First-principles data

When Al2Te4O11 (P21/c) is calculated with r²SCANh, the net magnetic moment μ is 0.00 Bohr magnetons per atom.

We ran r²SCAN+rVV10 shifted to the HSE06 gap on KOsOCl4 (#12) and found that its long-wavelength refractive index is 2.55, its electronic part of the relative permittivity (εel) is 6.48, its zero-frequency electronic birefringence Δn(0) is 1.008, its refractive-index anisotropy at 589 nm is 3.577 and its direct absorption onset at α = 1 μm⁻¹ is 1.54 eV.

We ran r²SCAN on PbWO3(SeO3) (#2) and found that its electron occupation of the 6s subshell per lead atom is 1.9, its centroid of the occupied Pb 6s PDOS (E_VBM = 0) is -5.06 eV, its electron occupation of the 6p subshell per lead atom is 0.8, its centroid of the occupied Pb 6p PDOS (E_VBM = 0) is -3.62 eV, its electron occupation of the 5d subshell per tungsten atom is 3.1 and its centroid of the occupied W 5d PDOS (E_VBM = 0) is -4.47 eV.

When Zr2TiPt (P4/mmm) is calculated with r²SCAN, the plasma energy is 3.11 eV, the Fermi-surface rms average of vF is 3.02 ×10⁵ m/s, the product of electrical resistivity ρ and carrier mean free path λ is 16.8 ×10⁻¹⁶ Ω m², the minimum plasma energy ħω_p is 3.06 eV, the maximum plasma energy ħω_p is 3.13 eV and the resistivity × MFP along the best axis is 16.3 ×10⁻¹⁶ Ω m².

We ran r²SCAN on Hf3Mn8Al (#8) and found that its electron occupation of the 5d subshell per hafnium atom is 3.3, its hafnium 5d band centre (filled states only, Fermi level at zero) is -2.00 eV, its electron occupation of the 3d subshell per manganese atom is 5.7, its manganese 3d band centre (filled states only, Fermi level at zero) is -2.71 eV, its electron occupation of the 3p subshell per aluminum atom is 2.7 and its aluminum 3p band centre (filled states only, Fermi level at zero) is -3.10 eV.

We ran r²SCAN+rVV10 on LiZn(100) deposited on CdZnTe2(100) [zincblende (110)] and found that its d_min (film–substrate) is 2.57 angstrom and its interface dipole potential step ΔV is -0.84 eV.

We ran HSE on MgScPt (Cmcm) (-1.5% biaxial strain in the (001) plane) and found that its volume is 18.4 Å^3/atom.

We ran r²SCAN+U on Mn3O4 (#88) and found that its hole effective mass in the ab plane is 10 m0 and its hole mass parallel to the c-axis is 12 m0.

When B3AsO6 (#5) is calculated with r²SCAN, the effective e33 along the optimum direction is 1.17 C m⁻², the highest longitudinal piezoelectric charge constant d is 19.3 pC/N, the largest shear component of the piezoelectric strain tensor is 42.2 pC/N, the absolute value of the hydrostatic piezoelectric charge coefficient is 9.0 pC/N, the largest longitudinal open-circuit electric field per unit uniaxial stress is 247 mV m/N and the highest thickness coupling coefficient k_t² is 9.9 %.

When Ag2B2STe2Se (#5) is calculated with r²SCAN, the lowest zone-center optical phonon frequency (negative if imaginary) is 28.48 cm-1, the mean high-frequency relative permittivity is 9.196 and the zero-frequency electronic refractive index (directional average) is 3.033.

When a neutral Si-on-In antisite in Cr6InSi (Pm-3) (32-atom cell, from the pure elements) is calculated with r²SCAN (remark: doubtful), the ΔEf is -2.57 eV.

When SrCa2N2 (#164) is calculated with r²SCAN, the rate of change of the band gap with pressure is 80.4 meV/GPa, the calculated hydrostatic deformation potential of the gap (dE_g/dlnV) is -5.46 eV, the calculated hydrostatic deformation potential of the lowest direct gap (dE/d ln V) is -0.22 eV and the bulk modulus −V(∂P/∂V) is 68.0 GPa.

We ran HSE06+SOC on holes in LuBi2O4I (#123) and found that its maximum PF/τ at 300 K is 18 ×10¹⁰ W/(m K² s), its maximum PF/τ at 600 K is 34 ×10¹⁰ W/(m K² s) and its maximum PF/τ at 900 K is 50 ×10¹⁰ W/(m K² s).

When V3Co (#223) is calculated with r²SCAN, the plasma frequency is 3.5 eV, the r.m.s. band velocity at the Fermi level is 0.35 ×10⁶ m/s, the spin-summed Fermi-level DOS is 0.49 per eV per atom, the electron–phonon mass-enhancement parameter λ is 0.27, the λtr is 0.27 and the λtr-weighted median phonon energy is 26 meV.

We ran r²SCAN on La2Zn2Ga (#12) and found that its volume is 24.0 Å^3/atom.

We ran HSE on RbScS2 (#166) (fixed RbYS2 cell) and found that its calculated bandgap energy is 3.07 eV.

We ran r²SCAN with HSE06 band edges on the interface between NbTl and Al2O3 (remark: a learned potential made the glass; doubtful) and found that its p-type SBH is 4.078 eV.

We ran r²SCAN on FeAsSe (#31) and found that its volume is 16.3 Å^3/atom.

We ran r²SCAN on the (01-11) surface of Ti6Ge2C (P-3m1) and found that its electron work function is 3.99 eV.

We ran HSE on TaNbN2 (#25) (superlattice period 1 + 1) and found that its electronic DOS in a window of about ±0.4 eV centered on the Fermi energy is 0.088 states/eV per atom.

When Na2Pb3ThSe6 (#12) is calculated with r²SCAN shifted to the HSE06 gap+SOC, the refractive index for 589 nm light polarised parallel to the b-axis is 3.47, the real part of the refractive index for E ∥ a at 589 nm is 3.49 and the RI (λ = 589 nm, ⊥ ab plane) is 3.62.

We ran r²SCAN+U+rVV10 on NiSeO2 (#5) and found that its hole DOS mass mdh is 4.3 m0, its valence band effective density of states Nv at 300 K is 2.2e+20 cm^-3 and its separation of the two highest valence bands in the VBM spin channel is 0.18 eV.

We ran r²SCAN on H at an interstitial site (H_{i}) in Co5Ga (#12) and found that its H binding energy (one added atom) is -0.29 eV, its ΔV_rel(H_i) is 2.2 Å³, its change in total cell magnetisation on addition of one hydrogen atom is -0.35 μB and its net moment loss −ΔM on addition of one H atom is 0.35 μB.

When Lu3Au3Bi4 (#220) (temperature: 300, bands: hse06, carriers: holes, doping: 19) is calculated with strained cells' levels (r²SCAN, without spin-orbit coupling), the hole deformation potential is 0.8 eV.